Computed values

(1 1 0) kesterite Cu2ZnGeS4 surface, CuGeS2-terminated, with CuZnS2 beneath and, on the other side, CuZnS2-terminated, with CuGeS2 beneath by r²SCAN -> mean surface energy 0.64 J/m², mean tensile surface stress averaged over directions 0.4 N/m
C40 NbSi2 in P6222, (10-11) surface, ending in 2 Si over Si and, on the other side, ending in Si over NbSi by r²SCAN -> mean surface energy 2.13 J/m², mean tensile surface stress averaged over directions 1.5 N/m
Be2SeS in I-42d, (103) surface, ending in half a plane of Be over Se and, on the other side, ending in half a plane of Be over S by r²SCAN -> mean surface energy 0.91 J/m², filled surface states above valence top 0.12 eV, empty surface states below conduction bottom 0.13 eV, mean tensile surface stress averaged over directions 0.6 N/m
(0 0 1) V8GaC4 surface in C2/m, no. 12, Ga-terminated, with V beneath and, on the other side, V-terminated, with C beneath by r²SCAN -> mean surface energy 2.55 J/m², mean tensile surface stress averaged over directions 1.1 N/m
TbCu4In in F-43m, (110) surface, ending in 2 Cu over TbCu2In and, on the other side, ending in TbCu2In over 2 Cu by r²SCAN -> mean surface energy 1.60 J/m², mean tensile surface stress averaged over directions 1.2 N/m
(1 1 0) MgCd3Te4 surface in P-43m, no. 215, Cd2Te2-terminated, with MgCdTe2 beneath and, on the other side, MgCdTe2-terminated, with Cd2Te2 beneath by r2SCAN+rVV10 -> mean surface energy 0.40 J/m², mean tensile surface stress averaged over directions 0.3 N/m
(1 1 0) Mg2Ir5GaB2 surface in P4/mbm, no. 127, terminated by 2 Ga, with MgIr2 beneath and, on the other side, MgIr2-terminated, with B beneath by r²SCAN -> mean surface energy 2.09 J/m², mean tensile surface stress averaged over directions 2.3 N/m
(01-12) CaSc3Rh4 surface in R-3m, no. 166, CaSc-terminated, with 2 Rh beneath and, on the other side, terminated by 2 Rh, with 2 Sc beneath by r²SCAN -> mean surface energy 1.78 J/m², mean tensile surface stress averaged over directions 2.5 N/m
(0 0 1) Ca2Al3Si4 surface in Cmc2_1, no. 36, Al-terminated, with Al and Al beneath and, on the other side, Ca-terminated, with 2 Si beneath by r²SCAN -> mean surface energy 0.79 J/m², mean tensile surface stress averaged over directions 1.6 N/m
InTe in Fm-3m, (111) surface, ending in In over Te and, on the other side, ending in Te over In by r2SCAN+rVV10 -> mean surface energy 0.40 J/m², mean tensile surface stress averaged over directions 1.2 N/m
BiFeOTe2 in P1, (001) surface, ending in Te over Fe and, on the other side, ending in Te over Bi by r²SCAN -> mean surface energy 0.095 J/m², mean tensile surface stress averaged over directions 0.5 N/m
(0 0 1) La3Au4Ge4 surface in Immm, no. 71, terminated by half a layer of La, with 2 Au beneath and, on the other side, terminated by half a layer of La, with LaGe2 beneath by r²SCAN -> mean surface energy 1.15 J/m², mean tensile surface stress averaged over directions 0.8 N/m
(10-11) Pd3CuAl4 surface in R3, no. 146, PdAl-terminated, with PdAl and CuAl beneath and, on the other side, PdAl-terminated, with CuAl beneath by r²SCAN -> mean surface energy 1.57 J/m², mean tensile surface stress averaged over directions 1.5 N/m
(0 1 0) MgHg2Te3 surface in Cc, no. 9, Hg2Te2-terminated, with MgHgTe2 beneath and, on the other side, MgHgTe2-terminated, with MgHgTe2 beneath by r2SCAN+rVV10 -> mean surface energy 0.30 J/m², mean tensile surface stress averaged over directions 0.3 N/m
ZrCo3B2 in P6/mmm, (0001) surface, ending in ZrB2 over 3 Co and, on the other side, ending in 3 Co over ZrB2 by r²SCAN -> mean surface energy 3.11 J/m², mean tensile surface stress averaged over directions 2.4 N/m
(1 3 0) Ca2YAu3 surface in Cmmm, no. 65, Au-terminated, with Au and Ca2Y beneath and, on the other side, Au-terminated, with Ca2Y beneath by r²SCAN -> mean surface energy 1.00 J/m², mean tensile surface stress averaged over directions 0.1 N/m